First-principles data

We ran r²SCAN on triclinic SrAg2InF8 [No. 2] and found that its site-resolved magnetic moment (Ag) is 0.33 μB.
We ran r²SCAN on orthorhombic NpRhIr2B2 [No. 65] and found that its site-resolved magnetic moment (Np) is 3.63 μB, its site-resolved magnetic moment (Rh) is 0.03 μB and its site-resolved magnetic moment (Ir) is -0.04 μB.
We ran r²SCAN on Mg2Co3Ga [R-3m] and found that its site-resolved magnetic moment (Mg) is -0.08 μB and its site-resolved magnetic moment (Co) is 1.63 μB.
When cubic Rb4CaPu3O12 [No. 229] is calculated with r²SCAN+U, the site-resolved magnetic moment (Pu) is 1.97 μB.
We ran r²SCAN on orthorhombic Fe2CoNi5 [No. 55] and found that its site-resolved magnetic moment (Fe) is 3.11 μB and its site-resolved magnetic moment (Co) is 1.83 μB.
We ran r²SCAN on Sc4ZrCo [C2/m] and found that its site-resolved magnetic moment (Zr) is -0.43 μB and its site-resolved magnetic moment (Co) is 1.24 μB.
We ran r²SCAN+rVV10 on tetragonal AgMg2GeSe4 [No. 121] and found that its site-resolved magnetic moment (Ge) is 0.12 μB and its site-resolved magnetic moment (Se) is 0.08 μB.
When Na3ThPu2Se6 [C2/m] is calculated with r²SCAN+rVV10, the site-resolved magnetic moment (Th) is 0.07 μB and the site-resolved magnetic moment (Pu) is 5.11 μB.
We ran r²SCAN+rVV10 on monoclinic HfVTe4 [No. 10] and found that its site-resolved magnetic moment (V) is 1.74 μB.
When monoclinic FeNF2 [No. 12] is calculated with r²SCAN+U+rVV10, the site-resolved magnetic moment (Fe) is 3.45 μB.
When tetragonal Y2MnAg [No. 123] is calculated with r²SCAN, the site-resolved magnetic moment (Y) is -0.13 μB and the site-resolved magnetic moment (Mn) is 4.20 μB.
We ran r²SCAN on tetragonal Mn2Pt9Zn [No. 123] and found that its site-resolved magnetic moment (Mn) is 4.05 μB.
We ran r²SCAN on Sr2MgReO6 [I4/m] and found that its site-resolved magnetic moment (Re) is 0.47 μB.
When orthorhombic TiCoRhPt [No. 47] is calculated with r²SCAN, the site-resolved magnetic moment (Ti) is -0.36 μB, the site-resolved magnetic moment (Co) is 1.84 μB, the site-resolved magnetic moment (Rh) is 0.34 μB and the site-resolved magnetic moment (Pt) is 0.08 μB.
We ran r²SCAN+rVV10 on triclinic C20H20MnN6O10 [No. 2] and found that its site-resolved magnetic moment (Mn) is 4.20 μB.
When rhombohedral Fe3Rh4Cu [No. 166] is calculated with r²SCAN, the site-resolved magnetic moment (Cu) is 0.06 μB.